Simulation summary

* Cu$_2$AgPS$_4$ in Pmn2$_1$, orthorhombic, (120) surface, top layer CuS, then Ag, S and 2 S, from the bulk band edges: r2SCAN meta-GGA surface electron affinity 3.64 eV
* Be$_2$Os$_2$Sr in I4/mmm, tetragonal: r2SCAN meta-GGA volume 17.6 Å³/atom
* rhombohedral CoIrTe6 in R-3: r2SCAN meta-GGA (remark: elastically unstable) elastic constant (C11) 122 GPa, elastic constant (C12) 48.8 GPa, elastic constant (C13) 50.0 GPa, elastic constant (C33) 118 GPa, elastic constant (C44) -1.8 GPa, elastic constant (C14) 19.3 GPa
* Mg$_4$Ca$_3$SrSi$_8$O$_{24}$ in P2, monoclinic: r2SCAN meta-GGA net magnetic moment 0.00 μB/atom
* CaLaNi2In4 in Amm2: r2SCAN meta-GGA states at the Fermi level per eV per atom of its element (Ca 3d) 0.32, states at the Fermi level per eV per atom of its element (La 5d) 0.91, states at the Fermi level per eV per atom of its element (La 4f) 0.067, states at the Fermi level per eV per atom of its element (Ni 3d) 0.34, states at the Fermi level per eV per atom of its element (In 5s) 0.056, states at the Fermi level per eV per atom of its element (In 5p) 0.40
* Y3CuSnS7 in P63, +1% biaxial strain in the (0001) plane: r2SCAN+D3(BJ)-ATM mean electronic relative permittivity 7.038, long-wavelength refractive index (mean over directions) 2.653
* Mn(SO$_4$)(OH)·2H$_2$O in P2$_1$/c, monoclinic: r2SCAN+U+rVV10 bulk modulus 50 GPa
* Fe2Sn in Pnma: r2SCAN + SOC magnetic anisotropy constant 0.83 MJ/m³, magnetic anisotropy energy 0.12 meV per magnetic atom, magnetic anisotropy field 1.5 T, magnetic hardness parameter 0.75, bound on the energy product 372 kJ/m³, spin magnetisation 1.37 T
* CsCa(N$_3$)$_3$·H$_2$O in P$\bar{1}$, triclinic, F$_{\mathrm{O}}$ defect, in equilibrium with the competing phases the host would decompose into: r2SCAN with HSE06 band edges formation energy with Fermi level at valence band top (charge +1) -0.34 eV, formation energy with Fermi level at valence band top (charge 0) 2.38 eV, formation energy with Fermi level at valence band top (charge -1) 4.32 eV
* Sc$_3$InN$_4$ in Imm2, orthorhombic: RPA@r2SCAN formation energy -1.42 eV/atom
* Sn$_3$GeO$_8$ in Immm, orthorhombic: r2SCAN + SOC undoped Seebeck coefficient with scattering by density of states (900 K) -1006 μV/K
* zinc-blende ZnTe in F$\bar{4}$3m, cubic, diffusion of interstitial Hf, q=+2: HSE06 hybrid DFT migration barrier (in all three dimensions) 0.89 eV
* Zn$_3$AsBrCl$_2$ in Pm, monoclinic: DFT (PBEsol) (remark: doubtful) static dielectric constant 9.2
* ErNaO$_2$ in C2/c, monoclinic: r2SCAN meta-GGA rms displacement along one axis at 0 K (Na) 0.063 Å, rms displacement along one axis at 0 K (Er) 0.029 Å, rms displacement along one axis at 0 K (O) 0.055 Å
* CsAlF4·2H2O in C2/c: r2SCAN meta-GGA elastic constant (C11) 56.4 GPa, elastic constant (C12) 24.6 GPa, elastic constant (C13) 34.0 GPa, elastic constant (C22) 41.6 GPa, elastic constant (C23) 18.8 GPa, elastic constant (C33) 51.5 GPa
* MoP in P$\bar{6}$m2, hexagonal: G0W0@r2SCAN lifetime of electrons at 2 eV by G0W0 9.3 fs, inelastic mean free path of electrons at 2 eV by G0W0 3.5 nm, inelastic mean free path of electrons at 5 eV by G0W0 1.3 nm, lifetime of holes at 2 eV by G0W0 9.2 fs, inelastic mean free path of holes at 2 eV by G0W0 2.9 nm